Computed values

CrF9Ti2 (P-3m1) by DFT-r2SCAN (remark: the magnetic order is undecided) => magnetic moment per atom 0.08 μB/atom
HfPt2Se6 (R-3) by HSE06+D3(BJ) => calculated Eg (direct) 1.579 eV, hole effective mass mh* harmonically averaged over directions 0.462 m_e